DFT-r2SCAN gives NbNaCs₂OF₅ in I4mm a density of states within about 0.2 eV of the Fermi level of 0.547 states/eV per atom.
In the lab, In2BP3O12 (hexagonal) shows a density of 3.901 g/cm³ (calculated from X-ray cell). DFT-r2SCAN gives In2BP3O12 in P63/m an energy above hull of 11 meV/atom, a cohesive energy of 5.39 eV/atom and a density of 3.84 g/cm³.